Computed values

| crystal | symmetry | case | theory | result |
|---|---|---|---|---|
| Ca2Ga3Ru | R-3m, No. 166 | - | PBEsol+DMFT | electronic heat capacity coefficient γ 8.814 mJ/(mol K²) |
| GaIrMnPt | I-4m2, No. 119 | - | r²SCAN | energy above hull 9 meV/atom; cohesive energy 5.33 eV/atom; states at Fermi level 0.20 per eV per atom; unenhanced Sommerfeld coefficient 1.92 mJ/(mol K²); density 14.93 g/cm³; formation energy with spin-orbit coupling -0.587 eV/atom |
| O6PbTi2Zr | Fm-3m, No. 225 | under 8 GPa | PBEsol+DMFT | electronic heat capacity coefficient γ 17.16 mJ/(mol K²) |
| Nb5Ga13 | Cmmm | - | r²SCAN | energy above hull 0.0 meV/atom; cohesive energy 4.20 eV/atom; states at Fermi level 0.29 per eV per atom; unenhanced Sommerfeld coefficient 12.4 mJ/(mol K²); density 7.96 g/cm³ |
| CaGe6Mn6 | P6/mmm, No. 191 | - | r²SCAN | energy above hull 88 meV/atom; cohesive energy 3.65 eV/atom; states at Fermi level 0.39 per eV per atom; unenhanced Sommerfeld coefficient 11.8 mJ/(mol K²); density 7.01 g/cm³ |
| B2GdLi3O6 | P21/c, No. 14 | - | r²SCAN | vibrational entropy (50 K) 8 J/(mol K); vibrational entropy (100 K) 37 J/(mol K); vibrational entropy (200 K) 109 J/(mol K); vibrational entropy (298 K) 178 J/(mol K); vibrational entropy (600 K) 336 J/(mol K); vibrational entropy (1000 K) 474 J/(mol K) |
| NiPtScY | F-43m, No. 216 | - | r²SCAN | energy above hull 103 meV/atom; cohesive energy 5.43 eV/atom; states at Fermi level 0.61 per eV per atom; unenhanced Sommerfeld coefficient 5.80 mJ/(mol K²); density 8.69 g/cm³; formation energy with spin-orbit coupling -0.803 eV/atom |
| keithconnite (Pd20Te7) | - | - | r2SCAN, harmonic | vibrational entropy at 298 K by r2SCAN 1188 J/(mol K); highest phonon at Γ without the LO shift by r2SCAN 184 cm⁻¹; most imaginary phonon (negative, or 0 if there is none) by r2SCAN 0 cm⁻¹; lowest optical phonon at Γ (negative if imaginary) by r2SCAN 24 cm⁻¹; mean phonon frequency by r2SCAN 109 cm⁻¹; zero-point energy by r2SCAN 20.3 meV per atom |
| As3C3Hf2Nb4 | C2/c, No. 15 | - | r²SCAN | energy above hull 1 meV/atom; cohesive energy 6.72 eV/atom; states at Fermi level 0.25 per eV per atom; unenhanced Sommerfeld coefficient 7.0 mJ/(mol K²); density 9.26 g/cm³; formation energy with spin-orbit coupling -0.891 eV/atom |
| Al3BaPd | I4mm, No. 107 | - | r²SCAN | energy above hull 76 meV/atom; cohesive energy 3.88 eV/atom; states at Fermi level 0.45 per eV per atom; unenhanced Sommerfeld coefficient 5.35 mJ/(mol K²); density 4.81 g/cm³ |
| Cu3InO3 | P2/c, No. 13 | - | PET-MAD, harmonic, at constant volume, on a structure that the potential relaxed and DFT didn't | harmonic heat capacity at 298 K by a learned potential 143.5 J/(mol K) |
| K3CrNp3S8 | R-3m | - | r2SCAN+rVV10 | energy above hull 54 meV/atom; cohesive energy 4.77 eV/atom; states at Fermi level 0.18 per eV per atom; unenhanced Sommerfeld coefficient 6.3 mJ/(mol K²); density 4.71 g/cm³; formation energy with spin-orbit coupling -1.693 eV/atom |